crystal  symmetry  case  method  result
ScMgIn  P6$_{3}$/mmc  -  DFT (r2SCAN)  crystallographic density D$_{x}$ 4.62 g/cm³; energy relative to competing phases -2 meV per atom; atomization energy per atom 3.10 eV atom⁻¹; total DOS at the Fermi energy 0.20 per eV per atom
LiCuScF$_{6}$  P4$_{2}$nm  -  hybrid DFT (HSE06)  theoretical E$_{gap}$ 4.5 eV
Ti$_{6}$Co$_{5}$Ir  Immm  -1% uniaxial strain along [010]  DFT-PBEsol  magnetic moment 0.4 μB per atom
Tl$_{2}$Ag$_{2}$PuSe$_{4}$  C2/m  -  r2SCAN+rVV10  magnitude of the Pu spin magnetic moment with spin-orbit coupling 4.09 Bohr magnetons
MoTeS  R3m  at 600 K  r2SCAN+rVV10  κ$_{L}$ along a in a single 100 nm grain 13 W/(m·K); intragrain lattice thermal conductivity along b for a grain size of 100 nm 13 W/(m·K); single-grain lattice thermal conductivity κ$_{l}$ (c axis, 100 nm grain) 0.73 W/(m·K)
La$_{3}$Ga$_{3}$Al$_{2}$SnO$_{14}$  P321  at 300 K  DFT (r2SCAN)  phonon frequency below which 50% of the heat is carried 91 cm⁻¹; phonon frequency below which 90% of the heat is carried 453 cm⁻¹
La$_{2}$SeS  Pmmn  -  r2SCAN+rVV10  mean La Bader volume 23.0 Å^3; mean Se Bader volume 32.1 Å^3; mean S Bader volume 28.5 Å^3
Ru$_{2}$Rh  C2/m  -  DFT (r2SCAN)  zz component of the Rh electric-field-gradient tensor in its principal axis system -0.76 ×10²¹ V/m²; EFG asymmetry parameter η at the Rh site 0.44